{"formula": "Ga4CuRh2(01-12) surface", "sg": "R-3m", "xc": "r2SCAN meta-GGA", "work function φ [eV]": 4.5}
{"formula": "TiCs2Br2F4", "sg": "I4/mmm", "xc": "r2SCAN+rVV10", "hole eff. mass (ab plane) [mₑ]": 4.0, "hole mass parallel to the c-axis [mₑ]": 0.52}
{"formula": "CrNbSi4", "sg": "C2/m", "xc": "r2SCAN meta-GGA", "niobium electric field gradient (Vzz) [×10²¹ V/m²]": 6.19, "EFG asymmetry parameter η at the Nb site": 0.58, "abs(CQ) for Nb [MHz]": 47.9, "highest-frequency Nb NQR line [MHz]": 7.75, "chromium electric field gradient (Vzz) [×10²¹ V/m²]": 2.29, "EFG asymmetry parameter η at the Cr site": 0.64}
{"formula": "C5H4CuNS", "sg": "C2/c", "xc": "r2SCAN+rVV10 shifted to the HSE06 gap", "refractive index (589 nm, 25° from c)": 2.05, "principal refractive index at 589 nm (14° from a)": 2.30, "real part of the refractive index for E ∥ b at 589 nm": 2.35}
{"formula": "Na2CrCl4", "sg": "P21/c", "xc": "r2SCAN+U", "formation enthalpy [eV/atom]": -1.8}
{"formula": "Pd12Te", "sg": "P-1", "xc": "r2SCAN meta-GGA", "orbital-resolved DOS at EF for Pd 4d (eV⁻¹ per Pd atom)": 1.06, "orbital-resolved DOS at EF for Te 5s (eV⁻¹ per Te atom)": 0.091, "orbital-resolved DOS at EF for Te 5p (eV⁻¹ per Te atom)": 0.43}
{"formula": "PbHgSn4S2Te4", "sg": "Cm", "xc": "PET-OMat-S (machine-learned potential)", "lowest ω_opt(Γ) (< 0 if imaginary) [cm⁻¹]": 25.74}
{"formula": "amorphous AlErO3 on monolayer MoTe2", "xc": "dielectric-dependent PBE0", "remark": "a learned potential made the glass; this method failed its lab check; 4f levels left out", "calculated forbidden gap width of the dielectric [eV]": 6.383}
{"formula": "Au4BaGe3", "sg": "P4/mmm", "xc": "r2SCAN meta-GGA", "lightness (L*)": 78, "a* (CIELAB colour)": 1, "b* coordinate in CIELAB colour space": -2, "C*ab": 2}
{"formula": "filled skutterudite Pt4LaGe12(211) surface", "case": "outermost layer Ge, subsurface Ge and LaPt2 and, on the other side, outermost layer Ge, subsurface Ge and Ge", "xc": "r2SCAN meta-GGA", "average surface formation energy [J m-2]": 1.20, "mean tensile surface stress averaged over in-plane directions [N/m]": 0.4}
{"formula": "SnAg3", "sg": "Pm-3m", "xc": "r2SCAN meta-GGA", "lattice constant a [Å]": 4.227, "crystal density [g/cm3]": 9.725, "average nearest-neighbor distance [Å]": 2.989, "average distance from Ag to its 12 nearest neighbors [Å]": 2.989, "lab value": "SnAg3 (Cu3Ti type (oP8), Pmmn): density = 9.93 g/cm³"}
{"formula": "Hg2CdS3", "sg": "Cmc21", "case": "electrons", "xc": "HSE06 with spin–orbit coupling", "largest ratio of power factor to scattering time at 300 K [×10¹⁰ W/(m K² s)]": 1.2, "largest ratio of power factor to scattering time at 600 K [×10¹⁰ W/(m K² s)]": 3.4, "largest ratio of power factor to scattering time at 900 K [×10¹⁰ W/(m K² s)]": 6.2}
{"formula": "PtBa(0001) surface", "sg": "P63/mmc", "case": "outermost layer Pt, subsurface Ba", "xc": "r2SCAN meta-GGA", "work function φ [eV]": 3.3}
{"formula": "Cs2SrGe2Se2S2", "sg": "C2/m", "case": "on the lattice of Cs2SrSn2Se2S2", "xc": "mBJ", "calculated band gap Eg [eV]": 1.5}
{"formula": "CaMoO4(001)/AgYTe2(001) heterojunction", "xc": "r2SCAN+rVV10 with HSE06 band edges", "band offset VBM(film) − VBM(substrate) [eV]": -4.29, "band offset CBM(film) − CBM(substrate) [eV]": -0.911}
{"formula": "double perovskite SmSr2SbO6", "case": "tungsten substitutional on antimony (W_Sb)", "xc": "HSE06 hybrid DFT", "remark": "4f levels left out", "(+/0) CTL above the VBM [eV]": 3.98, "(+/0) CTL below the CBM [eV]": 1.65, "(0/−) CTL above the VBM [eV]": 4.52, "(0/−) CTL below the CBM [eV]": 1.11}
{"formula": "Pd8In2Ge", "sg": "Immm", "xc": "r2SCAN meta-GGA", "plasma frequency [eV]": 4.86, "root mean square (RMS) electron velocity on the Fermi surface [×10⁵ m/s]": 6.46, "ρλ [×10⁻¹⁶ Ω m²]": 14.6, "smallest intraband plasma frequency [eV]": 4.11, "ωp,max [eV]": 5.34, "resistivity × MFP along the best axis [×10⁻¹⁶ Ω m²]": 12.7}
{"formula": "Pa-3 ZnSe2(110) on Fd-3m C(110)", "xc": "r2SCAN+rVV10", "closest atomic contact across the interface [Å]": 2.03}
{"formula": "cubic TiS2", "sg": "Fd-3m", "xc": "r2SCAN meta-GGA", "remark": "has imaginary modes", "phonon ω_min (imaginary modes negative) [cm⁻¹]": -60}
{"formula": "Hf2TaSn", "sg": "P4/mmm", "xc": "r2SCAN meta-GGA", "reflectance at 450 nm [%]": 49, "reflectance at 550 nm [%]": 47, "reflectance at 633 nm [%]": 50, "reflectance at 650 nm [%]": 50}
{"formula": "Co4VGe6", "sg": "I-42m", "xc": "r2SCAN meta-GGA", "crystal density [g/cm3]": 7.610, "average nearest-neighbor distance [Å]": 2.317, "lattice constant a [Å]": 6.090, "lattice constant c [Å]": 8.500, "average nearest-neighbor distance at the 16-coordinate V site [Å]": 3.033}
{"formula": "Ga4La2Ba6O15", "sg": "Cc", "xc": "r2SCAN meta-GGA", "electron effective mass for density of states calculations [mₑ]": 0.46, "300 K effective density of conduction-band states NC [per cm³]": 7.9e+18, "energy separation to the next conduction band [eV]": 0.19, "hole effective mass [mₑ]": 5.9, "DOS effective mass m*_DOS (holes) [mₑ]": 4.8, "valence band effective density of states Nv at 300 K [per cm³]": 2.6e+20}
{"formula": "ordered MgHf0.5Ti0.5N2", "sg": "P-1", "case": "P-1-ordered", "xc": "r2SCAN meta-GGA", "remark": "doubtful: the cells may differ in a second way, such as a distortion that only some of them made, so their differences needn't come from the stated change", "orientationally averaged effective hole mass (harmonic average) [mₑ]": 0.450, "E − E(P2/m ordering) [meV per atom]": -3.922}
{"formula": "CaGa2S4", "sg": "Fddd", "case": "Si on Ga's site, site 32h at 0.12 0.26 0.75", "xc": "r2SCAN with HSE06 band edges", "number of unpaired electrons per defect of charge +1": 0.00, "number of unpaired electrons per defect of charge 0": 1, "number of unpaired electrons per defect of charge -1": 0.00}
{"formula": "C8H14O6Te2", "sg": "P-1", "xc": "B3LYP+SOC", "calculated band gap Eg [eV]": 5.3}
{"formula": "ScAgGeS3", "sg": "Cmcm", "xc": "r2SCAN meta-GGA", "remark": "has imaginary modes", "clamped-ion dielectric permittivity ε(∞)": 9.94, "optical index n": 3.15, "birefringence Δn": 0.215, "electronic zero-frequency reflectivity R(0)": 0.269, "high-frequency polarizability α∞ [Å³ per formula unit]": 22.6, "largest ωLO among the polar modes [cm⁻¹]": 370}
{"formula": "Ga4Ir2RuSr", "sg": "R-3m", "xc": "r2SCAN meta-GGA", "number of 4d electrons per ruthenium atom in filled states": 7.5, "centroid of the occupied Ru 4d PDOS (EF = 0) [eV]": -2.24, "number of 5d electrons per iridium atom in filled states": 8.1, "centroid of the occupied Ir 5d PDOS (EF = 0) [eV]": -2.61, "number of 4s electrons per gallium atom in filled states": 1.1, "centroid of the occupied Ga 4s PDOS (EF = 0) [eV]": -6.92}
{"formula": "Ga2Pt3Mg3", "sg": "P63/mcm", "xc": "r2SCAN meta-GGA", "average volume per atom [Å³/atom]": 17}
{"formula": "Y4Si3S12", "sg": "R3c", "xc": "r2SCAN meta-GGA", "hole eff. mass (ab plane) [mₑ]": 2.4, "hole mass parallel to the c-axis [mₑ]": 2.6}
{"formula": "Ga0.375Al0.625As/Ge interface, pseudomorphic on Ge(110)", "xc": "HSE06 with spin–orbit coupling", "band offset VBM(first layer) − VBM(second layer) [eV]": -0.994, "calculated band gap Eg of the first layer [eV]": 1.950, "calculated band gap Eg of the second layer [eV]": 0.716}
{"formula": "OsZr3(100) surface", "sg": "I-42m", "xc": "r2SCAN meta-GGA", "γ_surf [J m-2]": 1.8}
{"formula": "ScEr3S6", "sg": "P21/m", "xc": "AMSET (on r2SCAN's bands)", "photodiode electron mobility μn [cm²/Vs]": 23.0, "hole drift mobility in the photodiode [cm²/Vs]": 27.9}